Within HSE06 hybrid DFT, orthorhombic GeS2 (space group Fdd2, No. 43) is found to have a calculated VBM–CBM gap of 3.53 eV. In the lab, GeS2 (amorphous) shows an optical gap of 3.15 eV.
DyNi2Si2 (space group I4/mmm, No. 139) was studied in r2SCAN meta-GGA, where its 5d-projected electron count per Dy site in the occupied bands equals 2.3, its occupied Dy 5d band centre relative to EF equals -2.97 eV, its 3d-projected electron count per Ni site in the occupied bands equals 8.9, its occupied Ni 3d band centre relative to EF equals -2.36 eV, its 3p-projected electron count per Si site in the occupied bands equals 3.1 and its occupied Si 3p band centre relative to EF equals -3.68 eV.
NaCa2CrCl8 (space group P2/m, No. 10) was studied in HSE06 hybrid DFT, where its calculated VBM–CBM gap equals 3.78 eV.
Within r2SCAN meta-GGA, YAu2Zn (space group Fm-3m, No. 225) is found to have a wavelength of the reflectance dip of 390 nm and a dip reflectance of 34 %.
hexagonal V2AlC(0001)/trigonal Cs2PtC2(10-10) was studied in r2SCAN+rVV10 (remark: this method failed a lab check: work of separation), where its ideal work of separation equals 0.42 J/m^2.
RhVO4 (space group I41md, No. 109) was studied in r2SCAN+U with the gap of HSE06, with independent particles, where its film extinction coefficient at 365 nm equals 1.65 and its film n at 365 nm equals 2.36.
Within r2SCAN meta-GGA, BaCuAsS3 (space group Pbam, No. 55) is found to have a valence-band separation Ev1 − Ev2 of 0.00 eV.
Sr2ZnSn3 (space group Pmm2) was studied in r2SCAN meta-GGA, where its unscreened Drude plasma energy equals 3.62 eV, its minimum unscreened plasma energy over polarizations equals 2.82 eV, its lowest plasmon frequency equals 11.40 eV, its absorptance averaged over the solar spectrum in the opaque limit equals 51 %, its T_vis of a 10 nm film equals 25 % and its width of the hyperbolic frequency range equals 0.00 eV.